At the r2SCAN+rVV10 level, amorphous Si81Al13B6 oxide (remark: a learned potential made the glass; this method failed its lab check; its conductivities tend to be low) shows a Allen-Feldman thermal conductivity (600 K) of 1.12 W/(m K).

According to r2SCAN shifted to the HSE06 gap, Rb2Sr2(CO3)3 (I213) has an onset of direct absorption at 10 per μm of 7.93 eV, a direct absorption at 589 nm of 0.00 per μm and an efficiency of an ideal solar cell 0.5 μm thick by direct absorption of 0.0 %.

According to r2SCAN meta-GGA, BaPdPtAu₃ (P-6m2) has a volume of 20.9 Å³ per atom.

According to r2SCAN+rVV10, an Al(111) (Fm-3m)/Lu(0001) (P6₃/mmc) junction has a work of separation of 2.75 J/m², a shortest distance across of 2.81 Å and a contact potential of 0.489 eV.

At the r2SCAN+SOC level, electrons in Y₃GaC (Pm-3m) (remark: The undoped crystal's own electrons and holes change the coefficient by 10 μV/K or more up to 10²⁰ per cm³ at 300 K, up to 10²⁰ at 600 K and up to 10²¹ at 900 K, and the second set's often at heavier doping and lower temperature too. Those values hang on the overlap, and on giving electrons and holes the same relaxation time. r2SCAN can close a real gap. HSE06 gives these bands no gap) shows a Seebeck coefficient at 300 K (doping 1e+18 per cm³) of -35 μV/K, a Seebeck coefficient at 300 K (doping 1e+19 per cm³) of -38 μV/K, a Seebeck coefficient at 300 K (doping 1e+20 per cm³) of -58 μV/K and a Seebeck coefficient at 300 K (doping 1e+21 per cm³) of -37 μV/K.

According to r2SCAN meta-GGA, La₂HfN₂Te₂ (I4/mmm) has an electronic permittivity of 10.1, a refractive index of 3.17, a birefringence of 0.023, a reflectance below the gap of 0.271, an electronic polarisability of 28.7 Å³ per formula unit and a highest polar longitudinal frequency of 564 cm-1.

Experiment gives Mg2C3 (Pnnm) a formation enthalpy of 79.5 kJ/mol, or 0.165 eV/atom (298 K). At the PBEsol+D3 level, alpha-Mg₂C₃ shows an energy of formation of 0.28 eV per atom.

According to DFT (PBEsol), Mn₅Co₆Ge (Immm) (+2% uniaxial strain along [001], other dimensions held) has a density of states within about 0.4 eV of the Fermi level of 0.672 states/eV per atom, a spin polarisation near the Fermi level of 77.63 %, a largest spin moment on one atom of 2.820 μB, an energy relative to the unstrained cell of 5.391 meV/atom and a uniaxial stress, positive in tension of 7.529 GPa.

At the PET-OMat-S+D3(BJ) (machine-learned potential) level, AuScBrI₃ (P1) shows a volume of 37.5 Å³ per atom.

At the r2SCAN meta-GGA level, V₆MnGa₅ (Cmmm) shows a largest spin moment within a sphere of 3.22 μB.

According to r2SCAN+U+rVV10, CaFe₂Br₈ (C2/m) has a Neel temperature of 30 K, a mean field temperature of 47 K, a Curie Weiss temperature of -60 K, a magnon bandwidth of 5.6 meV, a fastest magnon speed of 2.9 km/s and a slowest magnon speed of 1.7 km/s.

At the DFT (PBEsol) level, YTaN₂O (Pmc2₁) shows a volume of 12.4 Å³ per atom.